crystal; symmetry; theory; result
Rb2Pb(OH)6; R-3; r2SCAN; "average atomic basin volume of rubidium from Bader analysis 24.6 Å3; average atomic basin volume of lead from Bader analysis 14.0 Å3; average atomic basin volume of oxygen from Bader analysis 16.8 Å3; average atomic basin volume of hydrogen from Bader analysis 2.1 Å3"
PdIn3 intermetallic; Pnma; r2SCAN; "average atomic basin volume of palladium from Bader analysis 20.7 Å3; average atomic basin volume of indium from Bader analysis 21.9 Å3"
La2MgIn3; Fmmm; r2SCAN; "average atomic basin volume of lanthanum from Bader analysis 26.5 Å3; average atomic basin volume of magnesium from Bader analysis 10.6 Å3; average atomic basin volume of indium from Bader analysis 35.5 Å3"
Ca2PtZn6; P-3m1; r2SCAN; "average atomic basin volume of calcium from Bader analysis 13.6 Å3; average atomic basin volume of platinum from Bader analysis 27.4 Å3; average atomic basin volume of zinc from Bader analysis 17.7 Å3"
ThSiH; Cmcm; r2SCAN; "average atomic basin volume of thorium from Bader analysis 21.8 Å3; average atomic basin volume of silicon from Bader analysis 21.3 Å3; average atomic basin volume of hydrogen from Bader analysis 7.1 Å3"
C10H10S8; P-1; r2SCAN+rVV10; "average atomic basin volume of carbon from Bader analysis 10.0 Å3; average atomic basin volume of hydrogen from Bader analysis 6.5 Å3; average atomic basin volume of sulfur from Bader analysis 25.3 Å3"
C8H12F6N4O6S2Zn; P-1; r2SCAN+rVV10; "average atomic basin volume of zinc from Bader analysis 8.9 Å3; average atomic basin volume of carbon from Bader analysis 7.1 Å3; average atomic basin volume of oxygen from Bader analysis 16.8 Å3; average atomic basin volume of nitrogen from Bader analysis 14.3 Å3; average atomic basin volume of hydrogen from Bader analysis 6.3 Å3; average atomic basin volume of sulfur from Bader analysis 4.8 Å3"
magnesium rhodium telluride (MgRhTe); F-43m; r2SCAN; "average atomic basin volume of magnesium from Bader analysis 6.0 Å3; average atomic basin volume of rhodium from Bader analysis 24.2 Å3; average atomic basin volume of tellurium from Bader analysis 29.9 Å3"
BaMo2(PO4)3; R-3c; r2SCAN+U; "average atomic basin volume of barium from Bader analysis 26.7 Å3; average atomic basin volume of molybdenum from Bader analysis 11.6 Å3; average atomic basin volume of phosphorus from Bader analysis 2.8 Å3; average atomic basin volume of oxygen from Bader analysis 16.2 Å3"
YMg4Ag2; P42/mnm; r2SCAN; "average atomic basin volume of yttrium from Bader analysis 19.9 Å3; average atomic basin volume of magnesium from Bader analysis 9.5 Å3; average atomic basin volume of silver from Bader analysis 47.7 Å3"
Ba2Rh3 intermetallic; Cmce; r2SCAN; "average atomic basin volume of barium from Bader analysis 25.9 Å3; average atomic basin volume of rhodium from Bader analysis 23.4 Å3"
C16H13ClOS; Cc; r2SCAN+rVV10; "average atomic basin volume of carbon from Bader analysis 10.4 Å3; average atomic basin volume of hydrogen from Bader analysis 6.1 Å3; average atomic basin volume of oxygen from Bader analysis 19.2 Å3; average atomic basin volume of sulfur from Bader analysis 26.7 Å3; average atomic basin volume of chlorine from Bader analysis 32.8 Å3"
ordered Zr0.5Ti0.5Rh3; P63/mmc; r2SCAN; "average atomic basin volume of zirconium from Bader analysis 11.4 Å3; average atomic basin volume of titanium from Bader analysis 9.2 Å3; average atomic basin volume of rhodium from Bader analysis 16.0 Å3"
calcium cobalt arsenide (CaCoAs2); P4/nmm; r2SCAN; "average atomic basin volume of calcium from Bader analysis 13.4 Å3; average atomic basin volume of cobalt from Bader analysis 12.8 Å3; average atomic basin volume of arsenic from Bader analysis 24.9 Å3"
strontium protactinium scandium antimonide (Sr2PaScSb4); P2/m; r2SCAN+rVV10; "average atomic basin volume of strontium from Bader analysis 20.6 Å3; average atomic basin volume of protactinium from Bader analysis 23.6 Å3; average atomic basin volume of scandium from Bader analysis 13.0 Å3; average atomic basin volume of antimony from Bader analysis 44.5 Å3"
strontium silver manganese chloride (SrAgMnCl6); P-31c; r2SCAN+U+rVV10; "average atomic basin volume of silver from Bader analysis 18.0 Å3; average atomic basin volume of strontium from Bader analysis 18.9 Å3; average atomic basin volume of manganese from Bader analysis 10.2 Å3; average atomic basin volume of chlorine from Bader analysis 29.1 Å3"
bytízite (Cu3SbSe3); -; r2SCAN; "average atomic basin volume of copper from Bader analysis 14.2 Å3; average atomic basin volume of antimony from Bader analysis 25.6 Å3; average atomic basin volume of selenium from Bader analysis 25.6 Å3"
Ti3TaN; Pm-3m; r2SCAN; "average atomic basin volume of titanium from Bader analysis 11.2 Å3; average atomic basin volume of tantalum from Bader analysis 27.4 Å3; average atomic basin volume of nitrogen from Bader analysis 11.2 Å3"
Ca2NiSn6; Amm2; r2SCAN; "average atomic basin volume of calcium from Bader analysis 15.1 Å3; average atomic basin volume of nickel from Bader analysis 17.8 Å3; average atomic basin volume of tin from Bader analysis 31.2 Å3"
rubidium protactinium chloride (RbPaCl6); R-3m; r2SCAN+rVV10; "average atomic basin volume of rubidium from Bader analysis 29.4 Å3; average atomic basin volume of protactinium from Bader analysis 17.5 Å3; average atomic basin volume of chlorine from Bader analysis 33.5 Å3"
CsTl2HgBr6; Cm; r2SCAN+rVV10; "average atomic basin volume of cesium from Bader analysis 41.5 Å3; average atomic basin volume of thallium from Bader analysis 29.2 Å3; average atomic basin volume of mercury from Bader analysis 24.1 Å3; average atomic basin volume of bromine from Bader analysis 38.5 Å3"
ZrFeCoSn intermetallic; F-43m; r2SCAN; "average atomic basin volume of zirconium from Bader analysis 13.7 Å3; average atomic basin volume of iron from Bader analysis 14.7 Å3; average atomic basin volume of cobalt from Bader analysis 14.7 Å3; average atomic basin volume of tin from Bader analysis 19.4 Å3"
calcium manganese oxide (Ca2Mn3O8); C2/m; r2SCAN+U; "average atomic basin volume of calcium from Bader analysis 12.1 Å3; average atomic basin volume of manganese from Bader analysis 6.7 Å3; average atomic basin volume of oxygen from Bader analysis 13.2 Å3"
Ca3Ag2AuIn3; P-62m; r2SCAN; "average atomic basin volume of calcium from Bader analysis 14.7 Å3; average atomic basin volume of silver from Bader analysis 31.1 Å3; average atomic basin volume of gold from Bader analysis 28.0 Å3; average atomic basin volume of indium from Bader analysis 27.9 Å3"